First-principles data

r2SCAN predicts that Cu2LaCa2 (P4/mbm, tetragonal) has a formation energy of -0.05 eV/atom. r2SCAN+rVV10 predicts that MgAg2SiSe4 (I-42m, tetragonal) has a volume of 24.8 Å³/atom. r2SCAN+rVV10 predicts that C10H15Cl2CrO (P-1) has a field gradient Vzz (Cr) of 2.89 ×10²¹ V/m², a field gradient's asymmetry (Cr) of 0.93, a quadrupole coupling size (Cr) of 10.5 MHz, a highest NQR line (Cr) of 5.95 MHz, a field gradient Vzz (O) of -5.73 ×10²¹ V/m² and a field gradient's asymmetry (O) of 0.20. r2SCAN with HSE06 band edges gives an AlCa/amorphous HfSiO4 stack (remark: a learned potential made the glass; doubtful) a hole barrier of 5.31 eV. HSE06+SOC gives holes in RbSc3F10 (Pmma) a highest power factor over relaxation time (300 K) of 16 ×10¹⁰ W/(m K² s), a highest power factor over relaxation time (600 K) of 18 ×10¹⁰ W/(m K² s) and a highest power factor over relaxation time (900 K) of 17 ×10¹⁰ W/(m K² s). r2SCAN predicts that TiS (titanium monosulfide) (P-6m2, hexagonal) has a net magnetic moment of 0.00 μB/atom. r2SCAN predicts that wurtzite aluminum nitride (P6_3mc, hexagonal) has a highest phonon frequency of 924 cm-1, a highest longitudinal phonon frequency at gamma of 924 cm-1, a mean phonon frequency of 532 cm-1, a Debye temperature of the mean phonon frequency of 1021 K, a widest phonon gap of 42 cm-1 and a zero point energy of 98.9 meV/atom. Experimentally, it has a zone-centre LO phonon of 894 cm⁻¹ (wurtzite, A1) and a Debye temperature of 1150 K (wurtzite). r2SCAN predicts that SrCaF5 (P4/mmm) has a permittivity at 633 nm (ε1) of -0.24 and a permittivity at 633 nm (ε2) of 1.5. r2SCAN predicts that CoCaOS (P6_3mc, hexagonal) (300 K) has a lattice thermal conductivity of 9.1 W/(m K), an isotopically pure lattice thermal conductivity of 9.2 W/(m K), a lattice thermal conductivity in 100 nm grains of 6.2 W/(m K), a lattice thermal diffusivity of 4.3 mm²/s, an isochoric heat capacity of 2.15 MJ/(m³ K) and a heat capacity weighted anharmonic linewidth percent of frequency of 1.2. HSE06 gives F on Se's site in cinnabar-type HgSe (P3221) a transition level above valence band (+1/-1) of 1.16 eV and a transition level below conduction band (+1/-1) of 0.26 eV. r2SCAN+rVV10 gives HgBiBr5 (C2/c, monoclinic) an energy above hull of 72 meV/atom, a cohesive energy of 2.15 eV/atom, a density of 5.58 g/cm³ and a formation energy with spin-orbit coupling of -0.573 eV/atom. HSE06+D3 predicts that an atomically thin sheet of Bi4Sb2Se4Te5 (Cm, monoclinic) (2-layer) (remark: doubtful) has a surface ionization energy of 5.42 eV. r2SCAN gives TiCoPdSn (I-4m2) a mean Bader charge (Ti) of 1.38 e, a mean Bader charge (Co) of -0.40 e, a mean Bader charge (Pd) of -1.02 e and a mean Bader charge (Sn) of 0.04 e. r2SCAN gives Au8Rh (I4/mmm, tetragonal) an absorption of a small sphere in water (400 to 700 nm) of 21 μm²/μm³ and an absorption of a small sphere in water (700 to 1350 nm) of 3.5 μm²/μm³. r2SCAN gives La2CoRh4P3 (P-4m2) a bulk modulus of 161 GPa. HSE06+SOC gives free holes in SnGaSr (P6_3/mmc, hexagonal) a Seebeck coefficient at 900 K (doping 1e+18 per cm³) of -27 μV/K, a Seebeck coefficient at 900 K (doping 1e+19 per cm³) of -27 μV/K, a Seebeck coefficient at 900 K (doping 1e+20 per cm³) of -26 μV/K and a Seebeck coefficient at 900 K (doping 1e+21 per cm³) of -7 μV/K. r2SCAN with HSE06 band edges gives a cobalt vacancy in CoP2 (cobalt diphosphide) (P2_1/c, monoclinic) (Δμ at the growth limit of lowest defect ΔH_f) (remark: further charges may be stable) a formation energy with Fermi level in mid gap of 4.01 eV. r2SCAN+rVV10 gives Sn2CaS5 (Pmmn, orthorhombic) a mean Bader charge (Ca) of 1.54 e, a mean Bader charge (Sn) of 1.59 e and a mean Bader charge (S) of -0.94 e. r2SCAN+rVV10 shifted to the HSE06 gap predicts that hexagonal antiperovskite BiBa3N has a refractive index at long wavelengths of 3.04, an electronic permittivity of 9.21, a refractive index at 589 nm of 3.82, a birefringence at long wavelengths of 0.094, a birefringence at 589 nm of 0.061 and an onset of direct absorption at 1 per μm of 1.60 eV. r2SCAN gives Rb2SiP4O13 (P-1, triclinic) (remark: without LO-TO splitting) a highest zone-center phonon frequency of 1334 cm-1. r2SCAN gives SnIn7Ba2 (P-4m2, tetragonal) a states at the Fermi level per eV per atom of its element (Ba 5d) of 0.20, a states at the Fermi level per eV per atom of its element (In 5s) of 0.047, a states at the Fermi level per eV per atom of its element (In 5p) of 0.21, a states at the Fermi level per eV per atom of its element (Sn 5s) of 0.091 and a states at the Fermi level per eV per atom of its element (Sn 5p) of 0.26. r2SCAN predicts that CuYCaTeS2 (Cmcm, orthorhombic) (600 K) has a median speed (heat carriers along the worst direction) of 1.9 km/s and a median lifetime (heat carriers along the worst direction) of 8.2 ps. r2SCAN+rVV10 gives UGa2Br8 (C2/m, monoclinic) a sizes of spin moments (with spin-orbit coupling, U) of 1.84 μB and a net spin moment (with spin-orbit coupling) of 1.90 μB per formula unit. r2SCAN gives Pd2YGe2 (P4/nmm, tetragonal) a bulk modulus of 126 GPa. r2SCAN gives ordered PbS0.625Se0.375 (C2/m, monoclinic) (C2/m ordering, 38% unlike pairs) an energy relative to the Cm order with 42% unlike pairs of -0.757 meV/atom. GLLB-SC predicts that RbYS2 (R-3m) has a theoretical smallest direct gap of 5.166 eV. r2SCAN+rVV10 with HSE06 band edges gives the mercury self-interstitial in Hg3Se2Cl2 (I2_13, cubic) (remark: further charges may be stable) a zero phonon line (hole capture at charge 0) of 2.00 eV, a relaxation energy (hole capture at charge 0) of 0.67 eV, a mean phonon energy (hole capture at charge 0) of 14 meV, a classical barrier to nonradiative capture (hole capture at charge 0) of 0.66 eV, an emission peak if radiative (hole capture at charge 0) of 1.33 eV and an emission width at 300 K (hole capture at charge 0) of 0.45 eV. r2SCAN predicts that SnZnF4 (C2/c, monoclinic) has a hole mass (at 20° from [101]) of 1.7 m_e, a hole mass (along b) of 1.8 m_e and a hole mass (at 4° from [10−1]) of 7.1 m_e. r2SCAN gives Cu12Ni5La2 (R-3m, rhombohedral) a field gradient Vzz (La) of 1.87 ×10²¹ V/m², a field gradient's asymmetry (La) of 0.00, a quadrupole coupling size (La) of 9.32 MHz and a highest NQR line (La) of 2.00 MHz. r2SCAN predicts that Rh2PdHgO6 (Cmmm, orthorhombic) has a field gradient Vzz (Rh) of -3.74 ×10²¹ V/m² and a field gradient's asymmetry (Rh) of 0.96. r2SCAN gives the 193Ir Mössbauer effect in In6Ir4Sr (I-42m, tetragonal) an isomer shift against Ir metal (Ir) of -0.48 mm/s. r2SCAN predicts that In3Zn2La2 (Cmcm, orthorhombic) has an interband ε2 (0.5 eV) of 36, an interband ε2 (0.75 eV) of 29, an interband ε2 (1 eV) of 40, an interband ε2 (1.25 eV) of 32, an interband ε2 (1.5 eV) of 31 and an interband ε2 (2 eV) of 26.